NH4TlCl4 [#88] / r²SCAN+rVV10 / elastic constant (C16): -3.6 GPa
B2AsP [P-4m2], B vacancy / r²SCAN with HSE06 band edges (remark: further charges may be stable) / unpaired electrons (charge -2): 1